{"formula": "Cs6Ag3Ta2SbTe8Se4", "sg": "Fddd", "xc": "r2SCAN+rVV10", "density [g/cm³]": 5.32, "energy above competing phases [meV/atom]": 26, "cohesive energy [eV/atom]": 3.52}
{"formula": "monoclinic Sr2YAg5S6", "sg": "#12", "xc": "r2SCAN", "density [g/cm³]": 5.34, "energy above competing phases [meV/atom]": -4, "cohesive energy [eV/atom]": 4.06}
{"formula": "monoclinic Ni2Ga2O5", "sg": "#12", "xc": "r2SCAN+U", "density [g/cm³]": 6.29, "energy above competing phases [meV/atom]": 32}
{"formula": "triclinic In3GaAl2AsSb5", "sg": "#1", "xc": "HSE06", "density [g/cm³]": 5.185, "mean distance to the nearest neighbour [Å]": 2.630, "lattice constant a [Å]": 6.271, "lattice constant b [Å]": 7.661, "lattice constant c [Å]": 8.876, "mean distance from Ga to its 4 nearest neighbours [Å]": 2.665}
{"formula": "BiInSe2", "sg": "P21/m", "xc": "r2SCAN+rVV10", "density [g/cm³]": 7.29, "energy above competing phases [meV/atom]": 106, "cohesive energy [eV/atom]": 3.06}
{"formula": "Fe4PS7", "sg": "R3", "xc": "r2SCAN", "density [g/cm³]": 4.96, "energy above competing phases [meV/atom]": 58, "cohesive energy [eV/atom]": 4.02}
{"formula": "triclinic ScTa6Ge", "sg": "#2", "xc": "r2SCAN", "density [g/cm³]": 13.50, "energy above competing phases [meV/atom]": 61, "cohesive energy [eV/atom]": 7.15, "states at Fermi level [per eV per atom]": 1.04}
{"formula": "trigonal AgZnAl", "sg": "#156", "xc": "r2SCAN", "density [g/cm³]": 7.00, "energy above competing phases [meV/atom]": 36, "cohesive energy [eV/atom]": 2.65, "states at Fermi level [per eV per atom]": 0.29}
{"formula": "cubic MnCo7", "sg": "#225", "xc": "r2SCAN", "density [g/cm³]": 8.69, "cohesive energy [eV/atom]": 4.51, "states at Fermi level [per eV per atom]": 0.69}
{"formula": "Er2TiS5", "sg": "I4/mmm", "xc": "r2SCAN+rVV10", "density [g/cm³]": 5.95, "energy above competing phases [meV/atom]": 296, "states at Fermi level [per eV per atom]": 0.24}
{"formula": "triclinic Bi2IrSe5", "sg": "#2", "xc": "r2SCAN+rVV10", "density [g/cm³]": 7.64, "energy above competing phases [meV/atom]": 76, "cohesive energy [eV/atom]": 3.63}
{"formula": "trigonal TiSnTaSe6", "sg": "#156", "xc": "r2SCAN+rVV10", "density [g/cm³]": 6.441, "mean distance to the nearest neighbour [Å]": 2.616, "lattice constant a [Å]": 3.628, "lattice constant c [Å]": 18.57, "mean distance from the Sn site to its 6 nearest neighbours [Å]": 2.661}
{"formula": "tetragonal Fe2NiCuN", "sg": "#123", "xc": "r2SCAN", "density [g/cm³]": 7.69}
{"formula": "monoclinic Ca3Co2O6", "sg": "#15", "xc": "r2SCAN+U", "density [g/cm³]": 4.50}
{"formula": "orthorhombic YTi2O5", "sg": "#59", "xc": "r2SCAN+U", "density [g/cm³]": 4.32}
{"formula": "BiTeS4", "sg": "C2", "xc": "r2SCAN+rVV10", "density [g/cm³]": 5.17, "energy above competing phases [meV/atom]": 38, "cohesive energy [eV/atom]": 3.04}
{"formula": "amorphous Si78Sr22 oxide", "xc": "a learned potential", "density [g/cm³]": 2.732, "number density [atoms/nm³]": 65.643, "mean coordination of the cations": 4.569}
{"formula": "InGa2AlO6", "sg": "C2/m", "xc": "r2SCAN+rVV10", "density [g/cm³]": 5.74, "energy above competing phases [meV/atom]": 46, "cohesive energy [eV/atom]": 5.30}
{"formula": "tetragonal Cu3Al3SiSe8", "sg": "#81", "xc": "HSE06", "density [g/cm³]": 4.568, "mean distance to the nearest neighbour [Å]": 2.369, "lattice constant a [Å]": 5.644, "lattice constant c [Å]": 10.63, "mean distance from the Al site to its 4 nearest neighbours [Å]": 2.400}
{"formula": "monoclinic BaCrTeO6", "sg": "#5", "xc": "r2SCAN+U", "density [g/cm³]": 5.16, "energy above competing phases [meV/atom]": 19}
{"formula": "amorphous Ge12Si7Sb45Se36 (at.%)", "xc": "r2SCAN+rVV10", "remark": "a learned potential made the glass", "density [g/cm³]": 5.163, "Young's modulus [GPa]": 25.0, "mean coordination": 2.92, "mean bond length [Å]": 2.643, "formation energy [eV/atom]": -0.0821}
{"formula": "monoclinic Ag3Pd3GaO8", "sg": "#12", "xc": "r2SCAN", "density [g/cm³]": 6.76}
{"formula": "tetragonal Be5Sb2SiTe4", "sg": "#115", "xc": "r2SCAN+rVV10", "density [g/cm³]": 4.96, "energy above competing phases [meV/atom]": 23, "cohesive energy [eV/atom]": 3.61}
{"formula": "MnFe5Ge3", "sg": "P-31m", "xc": "r2SCAN", "density [g/cm³]": 8.10}
{"formula": "Ti4Co2Ge3", "sg": "Amm2", "xc": "r2SCAN", "density [g/cm³]": 6.65, "energy above competing phases [meV/atom]": 78, "cohesive energy [eV/atom]": 4.98, "states at Fermi level [per eV per atom]": 0.64}
{"formula": "amorphous Fe83P17 (at.%)", "xc": "r2SCAN", "remark": "a learned potential made the glass", "density [g/cm³]": 7.198, "mean coordination": 12.439, "mean bond length [Å]": 2.573, "formation energy [eV/atom]": -0.074}
{"formula": "Hf2Zn2GeSi", "sg": "I4mm", "xc": "r2SCAN", "density [g/cm³]": 9.87, "energy above competing phases [meV/atom]": 36, "cohesive energy [eV/atom]": 4.52, "states at Fermi level [per eV per atom]": 0.36}
{"formula": "tetragonal Ti5Nb2Pt", "sg": "#139", "xc": "r2SCAN", "density [g/cm³]": 7.74}
{"formula": "orthorhombic Sr8La4Cu3O6N6", "sg": "#71", "xc": "r2SCAN", "density [g/cm³]": 5.70, "energy above competing phases [meV/atom]": 33, "cohesive energy [eV/atom]": 5.11, "states at Fermi level [per eV per atom]": 0.12}
{"formula": "CeRh4B4", "sg": "P42/nmc", "xc": "r2SCAN", "density [g/cm³]": 9.26}
{"formula": "rhombohedral Hg2In2S", "sg": "#166", "xc": "r2SCAN", "density [g/cm³]": 8.88, "energy above competing phases [meV/atom]": 36, "cohesive energy [eV/atom]": 1.99, "states at Fermi level [per eV per atom]": 0.33}
{"formula": "tetragonal Cd3ZnSe4", "sg": "#121", "xc": "HSE06", "density [g/cm³]": 5.442, "mean distance to the nearest neighbour [Å]": 2.548, "lattice constant a [Å]": 6.034, "lattice constant c [Å]": 12.04, "mean distance from the Se site to its 4 nearest neighbours [Å]": 2.613}